First-principles data

Q: What does r2SCAN give for SiAs$_{9}$ in C2/m?
A: The ρ is 2.14 g/cc and the cohesive energy per atom is 3.05 eV/atom.

Q: What does PET-MAD-S 1.6 (machine-learned potential) give for HfZrCSe in P6$_{3}$mc?
A: The wavenumber of the lowest-lying optical phonon at the Brillouin zone centre (negative if imaginary) is 74.70 cm^-1.

Task: estimate the PBEsol result for Mg2Pd3Sb in P-3m1 (-2.4% biaxial strain in the (0001) plane).
Answer: wavenumber of the lowest-lying optical phonon at the Brillouin zone centre (negative if imaginary) 78.22 cm^-1

Task: estimate the HSE06 result for interstitial Ge diffusion in MgO (magnesia) (q=0).
Answer: energy barrier for migration within the (1 1 1) plane 0.34 eV

Task: estimate the PET-MAD-S 1.6 (machine-learned potential) result for zinc cadmium chloride (ZnCdCl$_{4}$) in P222$_{1}$.
Answer: average volume per atom 27.8 Å3/atom

Q: What does r2SCAN+rVV10 give for In$_{2}$P$_{2}$S$_{6}$ in Pc?
A: The ratio of bulk modulus to shear modulus is 1.49, the v$_{l}$ is 3.24 km s⁻¹, the v$_{t}$ is 1.93 km s⁻¹, the average acoustic velocity is 2.13 km s⁻¹, the Debye temperature is 220 K and the minimum lattice thermal conductivity κ$_{min}$ is 0.48 W/m-K.

Q: What does r2SCAN give for CsHP$_{2}$O$_{6}$ in P-1?
A: The average Bader volume of Cs is 37.6 Å3, the average Bader volume of H is 1.2 Å3, the average Bader volume of P is 3.0 Å3 and the average Bader volume of O is 18.0 Å3.

Q: What does r2SCAN give for Mn$_{2}$Ni$_{5}$Al intermetallic in Fmmm?
A: The V$_{zz}$(Mn) is 1.78 ×10²¹ V/m², the EFG asymmetry parameter η at the Mn site is 0.75, the absolute value of eQV_zz/h at the manganese nucleus is 14.2 MHz, the highest pure quadrupole resonance frequency of manganese is 3.91 MHz, the V$_{zz}$(Al) is -0.27 ×10²¹ V/m² and the EFG asymmetry parameter η at the Al site is 0.05.

Task: estimate the r2SCAN+U result for Mg3FeO6 in R-3 (remark: metallic, and in good metals electrons carry most of the heat).
Answer: ratio of bulk modulus to shear modulus 2.85, v$_{l}$ 7.53 km s⁻¹, v$_{t}$ 3.68 km s⁻¹, average acoustic velocity 4.13 km s⁻¹, Debye temperature 566 K and minimum lattice thermal conductivity κ$_{min}$ 1.8 W/m-K

Q: What does r2SCAN give for PdSe (palladium(II) selenide) in P4$_{2}$/mbc?
A: The m* of holes parallel to the (001) plane is 1.6 m_e and the hole effective mass along the c axis is 1.7 m_e.

Task: estimate the r2SCAN+rVV10 result for ruthenium indium phosphide (RuIn$_{31}$P$_{32}$) in Cmm2.
Answer: computed band-gap energy 0.16 eV

Task: estimate the r2SCAN result for ytterbium zinc nitride (YbZnN) in P4/nmm.
Answer: magnetic moment 0.00 μB/atom

Task: estimate the r2SCAN result for Ba2Sr2Zn in I4/mmm.
Answer: elastic stiffness C11 29.6 GPa, elastic stiffness C12 5.4 GPa, elastic stiffness C13 8.3 GPa, elastic stiffness C33 22.4 GPa, elastic stiffness C44 9.4 GPa and elastic stiffness C66 6.0 GPa

Task: estimate the r2SCAN+rVV10 result for silver tantalum niobium telluride (Ag$_{2}$TaNbTe$_{5}$) in P-1.
Answer: average volume per atom 25.6 Å3/atom

Task: estimate the PET-OMat-S (machine-learned potential) result for Ir$_{3}$Fe intermetallic in Cmcm ((001) biaxial strain, ε = +1%).
Answer: average volume per atom 14.1 Å3/atom

Q: What does r2SCAN give for ScHfAg$_{4}$ intermetallic in P4/mmm?
A: The absolute value of eQV_zz/h at the hafnium nucleus is 584 MHz and the highest pure quadrupole resonance frequency of hafnium is 125 MHz.